La2Ir2Sn (space group C2/c)
functional: r²SCAN
dip position in the reflection spectrum: 490 nm
reflectance at the dip: 47 %

hexagonal Sr5Al5Bi (space group P-6m2)
functional: r²SCAN
dip position in the reflection spectrum: 550 nm
reflectance at the dip: 46 %